Computed values

crystal  space group  theory  remark  result
orthorhombic InAuSr₄N₂  Amm2, no. 38  PBEsol  -  conventional cell volume 386.2 Å³; number of formula units Z 2
rhombohedral Ga₇ZnMo₂  R-3m, no. 166  r²SCAN  -  unit cell volume (hexagonal axes, Z = 3) 600.3 Å³
trigonal Al₂CuPt₃Y₂  P3m1, no. 156  r²SCAN  -  volume of the unit cell (8 atoms) 147.5 Å³
NdOI  P4/nmm  rev-vdW-DF2  -  unit cell volume 147.7 Å³; number of formula units Z 2
tetragonal Al₆Co₄NbTa  I4/mmm, no. 139  optPBE-vdW  -  volume of the unit cell (24 atoms) 320.4 Å³
orthorhombic CeLi₄O₄  Cmcm, no. 63  r²SCAN  -  volume of the unit cell 385.2 Å³; number of formula units Z 4; volume per atom 10.70 Å³
monoclinic aluminum niobate  C2/m, no. 12  PBEsol  -  unit cell volume (24 atoms) 282.6 Å³
BaPbMo2O8  I-4  LDA  -  unit cell volume 355.5 Å³; number of formula units Z 2
TiCoCu  I4mm  EAM (force field)  doubtful: it relaxed to a cell whose proportions differ from the given one's by over 8%  conventional cell volume 80.51 Å³; number of formula units Z 2; volume per atom 13.42 Å³
tetragonal AlGa₂TlAs₄  I-42m, no. 121  r2SCAN+SOC  -  unit cell volume (Z = 2) 390.7 Å³
GaGeO2  R-3m  r²SCAN  -  conventional cell volume (hexagonal axes, Z = 3) 141.7 Å³
orthorhombic Au₃Sr₂Si  Pmm2, no. 25  r²SCAN  -  volume of the unit cell (6 atoms) 148.7 Å³
SrIn2Bi  Pmmn  r²SCAN  -  unit cell volume 257.9 Å³; number of formula units Z 2
monoclinic NiLi₂Na₄O₄  P2₁/m, no. 11  PBE+U  -  unit cell volume (Z = 2) 267.1 Å³
cubic AlAg₂Y  Fm-3m, no. 225  PBEsol  -  unit cell volume (16 atoms) 306.1 Å³
rhombohedral Hg₄ZnS₂Te₃  R3m, no. 160  Stillinger-Weber (force field)  -  unit cell volume (hexagonal axes) 865.9 Å³; number of formula units Z 3
triclinic Mn₂VTiS₈  P1, no. 1  r2SCAN+rVV10  -  unit cell volume (Z = 2) 442.3 Å³
monoclinic Yb₂LuO₅B  P2/m, no. 10  r²SCAN  -  cell volume V 236.3 Å³; number of formula units Z 2
rhombohedral RhInNa₂Cl₆  R3, no. 146  r²SCAN  -  unit-cell volume (hexagonal axes, 30 atoms) 761.5 Å³; volume per atom 25.38 Å³
tetragonal Al₃N₂P  I-4m2, no. 119  PET-OMAD-S (machine-learned potential)  -  unit cell volume (Z = 2) 158.5 Å³
TiMo2Si3C6  P3m1  PBEsol  -  unit cell volume 137.3 Å³; number of formula units Z 1; volume per atom 11.44 Å³
monoclinic MgCaNH  C2, no. 5  PBE  -  unit-cell volume 427.0 Å³; number of atoms in the cell 32
A15 trimolybdenum silicide  -  PET-OMat-S (machine-learned potential)  -  unit cell volume (Z = 2) 117.9 Å³
tetragonal CdRb₂I₄  I4/mmm, no. 139  PBE+D3(BJ)  -  conventional cell volume 630.0 Å³; number of atoms in the cell 14